{"compound": "tetragonal Cu2CoZr", "space_group": "I4/mmm", "method": "DFT-r2SCAN", "volume [Å³/atom]": 13.4}
{"compound": "tetragonal NiIr5La8", "space_group": "I-4", "method": "HSE03", "density of states within about 0.4 eV of the Fermi level [states/eV per atom]": 0.443}
{"compound": "tetragonal Pt5Ti4Mg", "space_group": "P4/mmm", "method": "DFT-r2SCAN", "states at the Fermi level [per eV per atom]": 0.49}
{"compound": "tetragonal CuAgPO4", "space_group": "I-4", "method": "DFT-r2SCAN", "rms displacement at 298 K (O, c) [Å]": 0.132, "rms displacement at 298 K (O, perpendicular to c) [Å]": 0.095}
{"compound": "monoclinic SnCdAg2Se3S", "space_group": "Pc", "method": "r2SCAN+rVV10", "formation energy [eV/atom]": -0.40}
{"compound": "monoclinic Nb2FeSe6", "space_group": "C2/m", "method": "HISS", "largest spin moment on one atom [μB]": 3.316}
{"compound": "cubic Co4TiY", "space_group": "F-43m", "method": "DFT-r2SCAN", "formation energy [eV/atom]": -0.09}
{"compound": "hexagonal CdK6O4", "space_group": "P63mc", "method": "DFT-r2SCAN", "largest longitudinal e [C/m²]": 0.24, "largest longitudinal d [pC/N]": 5.8, "largest shear d [pC/N]": 7.7, "size of hydrostatic d [pC/N]": 0.5, "largest longitudinal g [mV m/N]": 73.0, "largest thickness coupling k2 [%]": 1.2}